Computed values

## (100)-oriented Pd2Au3In2 surface (No. 12), 8.6 Å slab
vdW-DF-C09 results
remark: doubtful: it includes the strain energy of another functional's geometry
surface formation energy: 1.67 J/m²

## Ca2DyTaO6 (P21/c), (010) surface
r2SCAN results
surface formation energy: 1.31 J/m²

## (10-12)-oriented FeCo5 surface (No. 164)
r2SCAN results
surface formation energy: 2.50 J/m²

## tellurium tetrafluoride (TeF4) (No. 19), (113) facet
r2SCAN+rVV10 results
surface formation energy: 0.30 J/m²

## (103)-oriented LaNi2Sn2 surface (No. 139), terminated by Ni over Sn
r2SCAN results
surface formation energy: 0.78 J/m²

## (001)-oriented TbTeI surface (No. 59)
r2SCAN+rVV10 results
surface formation energy: 0.11 J/m²

## (310)-oriented K2CuBi surface (No. 63)
r2SCAN+rVV10 results
surface formation energy: 0.33 J/m²

## (001)-oriented Te8S surface (No. 5)
r2SCAN results
surface formation energy: 0.15 J/m²

## (110)-oriented Tc2NiRu surface (No. 63), spin-restricted
r2SCAN results
surface formation energy: 2.83 J/m²

## strontium zinc niobate (Sr3ZnNb2O9) (No. 164), (0001) facet
r2SCAN results
remark: perhaps lowered by a distortion
surface formation energy: 1.13 J/m²

## (01-14)-oriented Fe2Pd3CuAl6 surface (No. 164)
r2SCAN results
surface formation energy: 1.52 J/m²

## PbZr3O7 (P21/m), (100) surface, ending in O over ZrO
r2SCAN results
surface formation energy: 1.22 J/m²